Computed values

Within r2SCAN, Ba$_4$LuO$_{12}$Re$_2$ (space group No. 166) is found to have a minimum Re–O interatomic distance of 1.83 Å, a minimum Lu–O interatomic distance of 2.19 Å and a minimum Ba–O interatomic distance of 2.81 Å.
Within r2SCAN+U, monoclinic neodymium cobalt platinum oxide Nd2CoPtO6 (space group P21/c) is found to have a minimum Pt–O interatomic distance of 2.02 Å, a minimum Co–O interatomic distance of 2.04 Å and a minimum Nd–O interatomic distance of 2.35 Å.